Calculations on titanium (space group P6/mmm, No. 191) with PBEsol yield a unit cell volume (3 atoms) of 49.42 Å³.
With PBEsol, we obtain for ScRhIn5 (space group P4/mmm) a unit cell volume of 149.2 Å³ and a number of formula units Z of 1.
With PET-MAD-S 1.6 (machine-learned potential), we obtain for In4N2PSb (space group P1) a conventional cell volume (8 atoms) of 176.5 Å³.
With PBE, we obtain for InNaO (space group P4/mmm) a unit cell volume of 52.57 Å³ and a number of atoms in the cell of 3.
With PBE+U, we obtain for Mn2CoF9 (space group P-3m1, No. 164) a volume of the unit cell (12 atoms) of 175.4 Å³.
Calculations on VMoC (space group I-4m2, No. 119) with r2SCAN yield a unit cell volume (Z = 4) of 141.8 Å³.
Calculations on WNbS2Se2 (space group P3m1) with GFN1-xTB (tight binding) yield a cell volume of 105.4 Å³ and a number of atoms in the cell of 6.
With r2SCAN+rVV10, we obtain for LaPt4In6 (space group I-42m, No. 121) a volume of the unit cell of 487.5 Å³ and a number of atoms in the cell of 22.
With PET-OMAD-S (machine-learned potential), we obtain for In5Ga3Sb8 (space group R3m) a cell volume (hexagonal axes) of 1551 Å³ and a number of formula units Z of 3.
With HISS, we obtain for MgZrIrCo (space group F-43m, No. 216) a cell volume (16 atoms) of 243.4 Å³.
With MACE-MPA-0 (machine-learned potential), we obtain for Sn3Ge4C3 (space group Cm, No. 8) a conventional cell volume of 372.0 Å³ and a number of formula units Z of 2.
Calculations on ZrVN2 (space group R-3m, No. 166) with LDA yield a cell volume V (hexagonal axes, 12 atoms) of 119.1 Å³ and a volume per atom of 9.923 Å³.